tetragonal Ga1 Mn1 Nb4 Si2 [I4/mcm, #140] by r2SCAN meta-GGA => maximum magnetic moment on an individual atom 2.90 μB, saturation magnetization 0.00 T, magnitude of the spin polarization at the Fermi level 0.00 %, lowest energy among non-FM spin configurations, referenced to FM -29 meV per magnetic atom
monoclinic Cd2 Cl1 P3 [C2/c, #15], conduction electrons by HSE06 with spin–orbit coupling => highest power factor normalised by the relaxation time at room temperature 5.0 ×10¹⁰ W/(m K² s), highest power factor normalised by the relaxation time at 600 K 14 ×10¹⁰ W/(m K² s), highest power factor normalised by the relaxation time at 900 K 24 ×10¹⁰ W/(m K² s)